Computed values

## LiMgPdSn (No. 216)
r2SCAN results
unscreened plasma energy of the conduction electrons: 6.55 eV
lowest plasmon energy: 1.96 eV
width of the transparency window above the plasmon: 0.23 eV
solar absorptance at zero transmittance: 35 %
visible light transmittance of a 10 nm film: 75 %
mean imaginary part of the interband dielectric function from 800 to 2500 nm: 6.2

## SrMg2Bi2 (P-3m1)
r2SCAN + SOC results
remark: The undoped crystal's own electrons and holes change the coefficient by 10 μV/K or more up to 10¹⁸ per cm³ at 600 K and up to 10¹⁹ at 900 K, and the second set's often at heavier doping and lower temperature too. Those values hang on the gap, and on giving electrons and holes the same relaxation time. r2SCAN usually makes a gap too narrow. HSE06 gives these bands a gap of 0.50 eV
undoped electrical conductivity over relaxation time along the a axis at 300 K: 2e-05 ×10¹⁸ per Ω m s
undoped electrical conductivity over relaxation time along the a axis at 600 K: 0.023 ×10¹⁸ per Ω m s
undoped electrical conductivity over relaxation time along the a axis at 900 K: 0.31 ×10¹⁸ per Ω m s
intrinsic electrical conductivity in the c direction divided by the relaxation time at 300 K: 1.1e-05 ×10¹⁸ per Ω m s
intrinsic electrical conductivity in the c direction divided by the relaxation time at 600 K: 0.012 ×10¹⁸ per Ω m s
intrinsic electrical conductivity in the c direction divided by the relaxation time at 900 K: 0.17 ×10¹⁸ per Ω m s

## CrHfTaO$_{6}$ (No. 102)
r2SCAN+U shifted to the HSE06 gap results
n$_{⊥c}$ (λ = 589 nm): 2.14
index of refraction along c at a wavelength of 589 nm: 2.26

## P-1 Te3SeO8(001) on Pnma BaBr2(101)
r2SCAN+rVV10 results
work of interfacial separation: 0.28 J/m²
minimum atom–atom distance between film and substrate: 2.75 angstrom
dipole potential step across the interface: -0.59 eV

## Hf2Co3Si (P63/mmc)
r2SCAN results
N_5d(E$_{F}$) of Hf in states/(eV·Hf atom): 0.51
N_3d(E$_{F}$) of Co in states/(eV·Co atom): 0.83
N_3p(E$_{F}$) of Si in states/(eV·Si atom): 0.35

## YPt$_{2}$Sn (No. 194), uniaxial ε_[1$\bar{1}$00] = +3%, ε$_{⊥}$ = 0
LDA results
electronic density of states near the Fermi level (within about 0.2 eV): 0.460 states/eV per atom

## ThTiSi (No. 139)
r2SCAN results
rigidity modulus: 45 GPa
modulus of elasticity: 116 GPa

## Nd$_{2}$B$_{8}$O$_{15}$ (No. 13)
r2SCAN results
remark: 4f levels left out
energy above the hull (EAH): 10 meV/atom
density ρ: 4.80 g/cm3

## Na$_{3}$Bi$_{3}$ZrS$_{8}$ (No. 166)
HSE06 results
remark: doubtful
m$_{e}$*: 0.39 mₑ

## Y4RuZn3 (Pmmm)
r2SCAN results
rigidity modulus: 37.4 GPa
modulus of elasticity: 96.1 GPa
Poisson coefficient: 0.28
density ρ: 6.22 g/cm3
bulk modulus: 74.0 GPa
elastic anisotropy index Aᵁ: 0.56

## YTiRuSi$_{2}$ (No. 119)
r2SCAN results
rigidity modulus: 60.2 GPa
modulus of elasticity: 159 GPa
Poisson coefficient: 0.32
density ρ: 5.70 g/cm3
bulk modulus: 145 GPa
elastic anisotropy index Aᵁ: 0.50

## AgGaP2Se5S (P1)
PET-OMat-S+D3(BJ) (machine-learned potential) results
V/N: 23 A^3/atom

## Ba$_{2}$ZnO$_{2}$BrCl (No. 8)
HISS+SOC results
calculated E$_{gap}$: 6.1 eV

## NaLi2AsI6 (R3)
r2SCAN+rVV10 results
m$_{e}$*: 3.40 mₑ

## Sc2Ir3Al9 (Cmcm)
r2SCAN results
absorption cross section per unit volume of a small sphere in water from 400 to 700 nm: 11 μm²/μm³
absorption cross section per unit volume of a small sphere in water from 700 to 1350 nm: 5.3 μm²/μm³

## InSb(110)/HgCdTe$_{2}$(100) [zincblende (110)] heterointerface, coincidence cell 4
r2SCAN+rVV10 with HSE06 band edges results
remark: this method missed its lab check
VBO (film relative to the substrate): 0.47 eV
CBO (film relative to the substrate): 0.12 eV